Calculated properties

Q: What does r²SCAN+rVV10 give for Hg2Ga2I7 [P1]?
A: The density of states at the Fermi level with spin-orbit coupling is 0.22 per eV per atom.

Task: estimate the r2SCAN result for Fe3PdPt12 [P4/mmm].
Answer: density of states at the Fermi level with spin-orbit coupling 0.70 per eV per atom

Q: What does r2SCAN give for Ba₂PdPaO₆ [P4/mmm]?
A: The density of states at the Fermi level with spin-orbit coupling is 0.08 per eV per atom.

Task: estimate the r2SCAN result for Zr3MnCo7Ir [R3m].
Answer: density of states at the Fermi level with spin-orbit coupling 0.81 per eV per atom and cohesive energy with SOC 5.20 eV atom⁻¹

Q: What does r2SCAN give for Rh2IrAl3 [P4/mmm]?
A: The density of states at the Fermi level with spin-orbit coupling is 0.21 per eV per atom and the cohesive energy with SOC is 5.73 eV atom⁻¹.

Task: estimate the r2SCAN result for Mg₃Au₂Pb [P4/mmm].
Answer: density of states at the Fermi level with spin-orbit coupling 0.34 per eV per atom

Q: What does r2SCAN give for Au14GaGe [Amm2]?
A: The density of states at the Fermi level with spin-orbit coupling is 0.27 per eV per atom.

Task: estimate the r2SCAN result for Rh₃PtBi₄ [P2/m].
Answer: density of states at the Fermi level with spin-orbit coupling 0.61 per eV per atom

Q: What does r²SCAN+rVV10 give for Li₄Ba₂InBi₃ [P4̄m2]?
A: The density of states at the Fermi level with spin-orbit coupling is 0.42 per eV per atom.

Q: What does r2SCAN give for Cu2PtAl [I-4m2]?
A: The density of states at the Fermi level with spin-orbit coupling is 0.32 per eV per atom and the cohesive energy with SOC is 4.63 eV atom⁻¹.

Q: What does r²SCAN+rVV10 give for K₃PuZr₂Te₆ [C2/m]?
A: The density of states at the Fermi level with spin-orbit coupling is 0.43 per eV per atom.

Q: What does r2SCAN give for Ag2Au4Zn5 [P2/m]?
A: The density of states at the Fermi level with spin-orbit coupling is 0.25 per eV per atom.

Q: What does r2SCAN give for Ti2PtZn2 [I4/mmm]?
A: The density of states at the Fermi level with spin-orbit coupling is 0.42 per eV per atom and the cohesive energy with SOC is 3.99 eV atom⁻¹.

Task: estimate the r2SCAN result for Li₄CrHf₃S₈ [R3̄m].
Answer: density of states at the Fermi level with spin-orbit coupling 0.36 per eV per atom and cohesive energy with SOC 4.80 eV atom⁻¹

Task: estimate the r2SCAN result for LaPt₃Au₂ [P6/mmm].
Answer: density of states at the Fermi level with spin-orbit coupling 0.47 per eV per atom

Task: estimate the r2SCAN result for La₂Co₄Ge₃Sb [P4mm].
Answer: density of states at the Fermi level with spin-orbit coupling 0.52 per eV per atom